First-principles data

Within RPBE, NbCoAs (Pnma) (compare: mixture) is found to have a V_0 (RPBE) of 14.34 A^3/atom, a ΔE_f (RPBE) of -0.458 eV per atom and a largest magnetic moment on any atom in GGA-RPBE of 0.00 μ_B.